Formula; Symmetry; System; Method; Remark; Result
Nb2IrZn; P4/mmm; -; SevenNet-0 (machine-learned potential); "doubtful: it relaxed to a cell whose proportions differ from the given one's by over 8%; without LO-TO splitting"; highest phonon wavenumber at q = 0 (without LO–TO splitting) 130 cm^-1
GaAlVF6; P312; -; r2SCAN + spin-orbit coupling; -; "MAE/V 0.047 MJ/m³; magneto-crystalline anisotropy energy E_MCA 0.039 meV per magnetic atom; μ₀M_spin 0.26 T"
Zr3NbC4; Cmmm; -; DFT-r2SCAN; -; "electric field gradient Vzz at Nb 2.18 ×10²¹ V/m²; asymmetry parameter of the electric field gradient at Nb 0.92; absolute value of the nuclear quadrupole coupling constant of niobium 16.9 MHz; highest ν_NQR(Nb) 2.61 MHz"
ordered Cd0.75Zn0.25Se; R3m; -; rVV10; -; mh* (harmonic average over directions) 0.104 m₀
Ca3ScSn12; P4/mmm; -; DFT-r2SCAN; -; "Bader partial charge averaged over Ca sites 1.33 e; Bader partial charge averaged over Sc sites 1.44 e; Bader partial charge averaged over Sn sites -0.45 e"
TaV2W3; Amm2; at the lattice parameters of TaNb2W3; r2SCAN+SOC; -; DOS near EF (about ±0.2 eV) 0.946 states/eV per atom
Ti4PdCu; P4/mmm; -; DFT-PBEsol; -; DOS near EF (about ±0.2 eV) 0.561 states/eV per atom
ordered ReS0.5Se1.5; P3m1; -; DFT-r2SCAN; -; calculated band gap 0.00 eV
F-43m ZnTe(110) on P-4m2 InGaAs2(100) [zincblende (110)]; -; -; r2SCAN+rVV10 with HSE06 band edges; not checked against measurements; "valence band offset (ZnTe relative to InGaAs2) -0.26 eV; conduction band offset (ZnTe relative to InGaAs2) 1.21 eV"
PtSbP; P2_1/c; -; DFT-r2SCAN; -; mean ε2 over 800–2500 nm (interband only, no Drude term) 5.6
Cu3GaAl2Se6; C2; (11-2) face, terminated by 3 Se over Ga2Al, 3 Se and 3 Al, from the bulk band edges; DFT-HSE06; -; conduction band minimum below the vacuum level 3.95 eV
Sc3Mn2Zn; P4/mmm; -; MACE-MPA-0 (machine-learned potential); -; "polycrystalline shear modulus in the Voigt-Reuss-Hill approximation 31.58 GPa; VRH Young's modulus 80.22 GPa; C11 81.83 GPa; C12 33.28 GPa; C13 54.42 GPa; C33 84.41 GPa"